Calculated properties

crystal	symmetry	theory	result
cubic CuCoHfSc	No. 216	r2SCAN with spin–orbit coupling	orbital moments (spins along a, Sc) -0.015 μB; orbital moments (spins along a, Co) 0.062 μB
MgNiRh4In2	P4/mmm	r2SCAN meta-GGA	unscreened plasma energy of free electrons 4.01 eV; least unscreened plasma energy over polarisations 3.78 eV; lowest plasmon 13.64 eV; plasmonic quality −ε1/ε2 at 633 nm 0.14; sunlight absorbed by an opaque piece 40 %; daylight through a 10 nm film 22 %